Simulation summary

We ran r2SCAN on In3Al8BiP12 [P1, #1] and found that its magnetic moment is 0.00 μB/formula unit. When Mn4Fe3CoAl4 [I4mm, #107] is calculated with PBEsol (remark: another spin order may be lower), the total spin moment is 7.06 μB per formula unit. We ran r2SCAN on CoCu [P3m1, #156] (remark: the magnetic order is undecided) and found that its magnetic moment is 1.81 μB per formula unit. When NbMnIrNi [Pmmm, #47] is calculated with PBEsol, the net moment per formula unit is 1.65 μB. When Ca2TiO4 [P21/c] is calculated with r2SCAN, the net magnetic moment is 0.00 μB per formula unit. When MoCoNi [P3m1] is calculated with TM (remark: another spin order may be lower), the net magnetic moment is 1.18 μB per formula unit. We ran r2SCAN on TiFeP [Pnma] and found that its total magnetic moment per formula unit is 0.00 μB. We ran HSEsol on PrSF [P4/nmm, #129] (remark: other calculations of this phase find no net moment) and found that its total spin moment per formula unit is 2.00 μB. When RaZnOTe [Cmcm, #63] is calculated with r2SCAN, the total spin moment is 0.00 μB/formula unit. When Mg2CdZn2S5 [Pmm2, #25] is calculated with r2SCAN, the net moment per formula unit is 0.00 μB. When Ga2AlN3 [Cmc21, #36] is calculated with r²SCAN+rVV10, the net moment per formula unit is 0.00 μB. We ran vdW-DF2 on Fe2PtNi [I-4m2, #119] and found that its net moment is 6.56 μB/formula unit. We ran r²SCAN+rVV10 on rhenium ditelluride [P-1, #2] and found that its net magnetic moment is 0.00 μB/formula unit. We ran LDA on CrS2 [Fd-3m] and found that its total spin moment per formula unit is 2.00 μB. When Cu5C2S [I4/mmm, #139] is calculated with r2SCAN, the net magnetic moment is 0.00 μB/formula unit. We ran r2SCAN on LaInTi2Sb2O12 [P2/c] and found that its net magnetic moment is 0.00 μB/formula unit. When SrNiCu4 [Cmmm, #65] is calculated with r2SCAN, the magnetic moment is 0.00 μB per formula unit. We ran r²SCAN+rVV10 on Cs2RaCaI6 [P21/c, #14] and found that its net magnetic moment is 0.00 μB/formula unit. We ran PBE on Sr2Mg [I4/mmm, #139] and found that its net magnetic moment is 0.00 μB/formula unit. When HfZrIr2Co2Pb2 [P-4m2, #115] is calculated with MGGAC (remark: another spin order may be lower), the total spin moment is 3.97 μB per formula unit. When Rb2GeTe2S [C2/m] is calculated with r²SCAN+rVV10, the net moment per formula unit is 0.00 μB. We ran r2SCAN on Pd2InAl [Fm-3m, #225] and found that its total spin moment is 0.00 μB/formula unit. When CuCd3O4 [Pm, #6] is calculated with r²SCAN+U (remark: the magnetic order is undecided), the total magnetic moment is 1.00 μB per formula unit. We ran r²SCAN+rVV10 on sodium bismuth sulfide [R-3m, #166] and found that its total magnetic moment is 0.00 μB per formula unit. When Ag2FeSnS4 [I-42m, #121] is calculated with HSE06, the magnetic moment is 0.00 μB/formula unit. When holmium tritelluride [P-3m1, #164] is calculated with r²SCAN+D4 (remark: 4f moments left out), the net moment per formula unit is 0.00 μB. We ran HSEsol on Tl3BrF2 [P21/m, #11] and found that its net magnetic moment is 0.00 μB per formula unit. We ran HSE06 on ErMn2Si2 [I4/mmm, #139] (remark: other calculations of this phase find no net moment) and found that its total spin moment is 9.21 μB per formula unit. When corundum-type Co4Nb2O9 is calculated with PBE+U (remark: in its own antiferromagnetic order), the M_tot per f.u. is 0.00 μB. We ran r2SCAN on Na2HgPb [Cmcm, #63] and found that its total magnetic moment is 0.00 μB/formula unit. When Mn8Fe4B [Fd-3m, #227] is calculated with PBE (remark: another spin order may be lower), the magnetic moment is 9.91 μB/formula unit. When KNaAu2H6 [P4/nmm] is calculated with r2SCAN, the magnetic moment per formula unit is 0.00 μB.